First-principles data

magnesia [Fm3̄m, cubic], Ga_Mg–Li_Mg pair by DFT-r2SCAN → transition level ε(0/2-) measured from the VBM 5.33 eV
sodium monophosphide [P2₁2₁2₁, orthorhombic], Ge_P defect, site 4a at 0.15 0.18 0.12 by r2SCAN with HSE06 band edges → transition level ε(1+/0) measured from the VBM 0.09 eV, donor ionization energy (1+/0) 1.46 eV, acceptor ionization energy (0/1-) 0.65 eV, transition level ε(0/1-) measured down from the CBM 0.90 eV
scandium aluminate perovskite, V_O defect, site 8d at 0.19 0.56 0.69 by DD-RSH-CAM (remark: further charges may be stable) → transition level ε(2+/1+) measured from the VBM 4.30 eV, transition level ε(2+/1+) measured down from the CBM 3.94 eV, transition level ε(1+/0) measured from the VBM 4.86 eV, donor ionization energy (1+/0) 3.38 eV, acceptor ionization energy (0/1-) 7.16 eV, transition level ε(0/1-) measured down from the CBM 1.08 eV
YCuS₂ [Pnma, orthorhombic], Cr_Cu defect by DD-RSH-CAM → transition level ε(1+/0) measured from the VBM 1.55 eV, donor ionization energy (1+/0) 1.55 eV
Al₂Si₂O₇ [C2/c, monoclinic], Siᵢ defect by r2SCAN with HSE06 band edges → transition level ε(2+/0) measured from the VBM 4.50 eV, transition level ε(2+/0) measured down from the CBM 2.68 eV, acceptor ionization energy (0/1-) 4.98 eV, transition level ε(0/1-) measured down from the CBM 2.20 eV, transition level ε(1-/2-) measured from the VBM 5.86 eV, transition level ε(1-/2-) measured down from the CBM 1.33 eV
SrS3 [P-421m], O on S's site, site 4e at 0.18 0.68 0.47 by r2SCAN with HSE06 band edges (remark: further charges may be stable) → transition level ε(1+/0) measured from the VBM 0.69 eV, donor ionization energy (1+/0) 1.90 eV
hafnium disulphide [P6₃/mmc, hexagonal], V_Hf defect by DFT-HSE06 → transition level ε(2+/0) measured from the VBM 0.36 eV, transition level ε(2+/0) measured down from the CBM 1.52 eV, transition level ε(0/2-) measured from the VBM 1.40 eV, transition level ε(0/2-) measured down from the CBM 0.48 eV
BaTaF₇ [Pa3̄, cubic], Y_Ba defect, site 4b at 0.5 0.5 0.5 by r2SCAN with HSE06 band edges (remark: further charges may be stable) → transition level ε(1+/0) measured from the VBM 6.26 eV, donor ionization energy (1+/0) 1.80 eV
AlTaO4 [I41md], W on Ta's site by DFT-HSE06 → transition level ε(1+/0) measured from the VBM 2.59 eV, donor ionization energy (1+/0) 1.68 eV
glassy Hf₃₃.₃₃O₆₆.₆₇ (at.%), Cr_Hf defect, mean over sites by DFT-HSE06 (remark: this method failed its lab check; a learned potential made the glass) → transition level ε(1+/0) measured from the VBM 1.40 eV, donor ionization energy (1+/0) 4.22 eV, acceptor ionization energy (0/1-) 2.00 eV, transition level ε(0/1-) measured down from the CBM 3.62 eV
glassy Zn₂₀Sn₂₀O₆₀ (at.%), Li_Zn defect, mean over sites by DFT-r2SCAN (remark: the same calculation in HSE06 failed its lab check; a learned potential made the glass) → acceptor ionization energy (0/1-) 0.18 eV
RbIn₅S₈ [C2/m, monoclinic], Mn_In defect, site 4i at 0.15 0 0.42 by r2SCAN with HSE06 band edges → transition level ε(3+/1+) measured from the VBM 0.62 eV, transition level ε(3+/1+) measured down from the CBM 1.71 eV, transition level ε(1+/0) measured from the VBM 0.89 eV, donor ionization energy (1+/0) 1.45 eV, acceptor ionization energy (0/1-) 1.30 eV, transition level ε(0/1-) measured down from the CBM 1.03 eV
Zn₃BeSe₄ [P4̄3m, cubic], F_Se defect by DFT-HSE06 → transition level ε(1+/1-) measured from the VBM 2.00 eV, transition level ε(1+/1-) measured down from the CBM 0.99 eV
monoclinic indium tantalate, Ta_In defect by r2SCAN with HSE06 band edges → transition level ε(2+/1+) measured from the VBM 4.41 eV, transition level ε(2+/1+) measured down from the CBM 0.89 eV, transition level ε(1+/0) measured from the VBM 4.81 eV, donor ionization energy (1+/0) 0.49 eV
cubic boron nitride, Mg_B–Hᵢ pair by DFT-HSE06 → transition level ε(1+/0) measured from the VBM 0.02 eV, donor ionization energy (1+/0) 5.78 eV, transition level ε(0/2-) measured from the VBM 4.79 eV, transition level ε(0/2-) measured down from the CBM 1.00 eV
ordered MoSe₀.₅S₁.₅ [P3m1, trigonal], V_Se defect by r2SCAN+rVV10 with HSE06 band edges → acceptor ionization energy (0/1-) 1.04 eV, transition level ε(0/1-) measured down from the CBM 0.13 eV
orthorhombic bismuth tantalate, V_O defect, site 8e at 0.14 0.7 0.01 by DFT-HSE06 (remark: further charges may be stable) → transition level ε(2+/2-) measured from the VBM 3.51 eV, transition level ε(2+/2-) measured down from the CBM 0.94 eV
palladium iodate [Pbca, orthorhombic], Pdᵢ defect by DFT-HSE06 → transition level ε(2+/1+) measured from the VBM 0.38 eV, transition level ε(2+/1+) measured down from the CBM 2.48 eV, transition level ε(1+/0) measured from the VBM 1.86 eV, donor ionization energy (1+/0) 0.99 eV, acceptor ionization energy (0/1-) 2.59 eV, transition level ε(0/1-) measured down from the CBM 0.27 eV
dicalcium germanide [Fm3̄m, cubic], La_Ca defect by DFT-HSE06 → transition level ε(1+/0) measured from the VBM 1.01 eV, donor ionization energy (1+/0) 0.02 eV
corundum (aluminium oxide), C_Al–Oᵢ pair by DFT-r2SCAN (remark: some electrons of C_Al–O_i(-5) may be the host's own; C_Al–O_i(-5) may not be converged; C_Al–O_i(-7) is lower with its parts further apart; the host may rearrange around C_Al–O_i(-7); some electrons of C_Al–O_i(-7) may be the host's own; C_Al–O_i(-7) may not be converged) → transition level ε(5-/7-) measured from the VBM 6.82 eV
IGZO [P2/m, monoclinic], N_O–Fᵢ pair, an ordered alloy by PBE0 (remark: N_O–F_i(0) can rearrange into a lower defect; the host may rearrange around N_O–F_i(0); N_O–F_i can rearrange into a lower defect) → acceptor ionization energy (0/1-) 2.65 eV
silver metagermanate [P2₁2₁2₁, orthorhombic], C_O defect, site 4a at 0.19 0.64 0.71 by DFT-HSE06 → transition level ε(2+/0) measured from the VBM 0.52 eV, transition level ε(2+/0) measured down from the CBM 0.79 eV, acceptor ionization energy (0/1-) 1.31 eV, transition level ε(0/1-) measured down from the CBM 0.00 eV
tetragonal lead titanium oxide, Ruᵢ defect by r2SCAN with HSE06 band edges (remark: further charges may be stable) → transition level ε(1+/0) measured from the VBM 1.56 eV, donor ionization energy (1+/0) 1.50 eV
monoclinic zirconium oxide, N_O–N_O pair by DFT-HSE06 → transition level ε(1+/2-) measured from the VBM 2.66 eV, transition level ε(1+/2-) measured down from the CBM 2.55 eV
Rb₂Li₁₄Pb₃O₁₄ [Immm, orthorhombic], Al_Pb defect, site 2c at 0.5 0.5 0 by DFT-HSE06 → acceptor ionization energy (0/1-) 1.10 eV, transition level ε(0/1-) measured down from the CBM 2.33 eV
KSi₂P₃ [C2/c, monoclinic], Hᵢ defect by DFT-HSE06 → transition level ε(1+/0) measured from the VBM 1.64 eV, donor ionization energy (1+/0) 0.04 eV
Cu₂MgSiSe₃S [Cm, monoclinic], Li_Mg defect by r2SCAN with HSE06 band edges → acceptor ionization energy (0/1-) 0.14 eV, transition level ε(0/1-) measured down from the CBM 2.08 eV
magnesium orthotellurate [R3̄, rhombohedral], Sb_Te defect, site 3a at 0 0 0 by DD-RSH-CAM (remark: further charges may be stable) → acceptor ionization energy (0/1-) 2.17 eV, transition level ε(0/1-) measured down from the CBM 5.06 eV
bixbyite In2O3 [Ia-3], W on In's site next to interstitial H by DFT-HSE06 (remark: at or just beyond a band edge in HSE06) → transition level ε(3+/1+) measured from the VBM 2.84 eV, transition level ε(3+/1+) measured down from the CBM -0.24 eV
Rb₂TbScTe₄ [P2/m, monoclinic], Ba_Rb defect, site 1e at 0.5 0.5 0 by r2SCAN+rVV10 with HSE06 band edges (remark: 4f levels left out) → transition level ε(1+/0) measured from the VBM 1.66 eV, donor ionization energy (1+/0) 0.05 eV
chalcopyrite MgSnP₂, O_P defect by DFT-HSE06 → transition level ε(1+/0) measured from the VBM 0.73 eV, donor ionization energy (1+/0) 1.36 eV, acceptor ionization energy (0/1-) 1.23 eV, transition level ε(0/1-) measured down from the CBM 0.87 eV
4H-silicon carbide [P6₃mc, hexagonal], C_Si–Si_C pair by DFT-HSE06 → transition level ε(1+/0) measured from the VBM 0.36 eV, donor ionization energy (1+/0) 2.78 eV